DFT results

TaNiTe5 (space group Cmcm)
functional: r2SCAN+SOC
remark: The undoped crystal's own electrons and holes change the coefficient by 10 μV/K or more up to 10²¹ per cm³ at 300 K, up to 10²¹ at 600 K and up to 10²¹ at 900 K, and the second set's often at heavier doping and lower temperature too. Those values, of which some even have their sign reversed, hang on the overlap, and on giving electrons and holes the same relaxation time. r2SCAN can close a real gap. HSE06 gives these bands no gap
undoped Seebeck coefficient with scattering by density of states (300 K): -1 μV/K
undoped Seebeck coefficient with scattering by density of states (600 K): -3 μV/K
undoped Seebeck coefficient with scattering by density of states (900 K): -8 μV/K

La-Cu-Zn compound La₄CuZn (space group #123)
functional: r²SCAN
bulk modulus: 36 GPa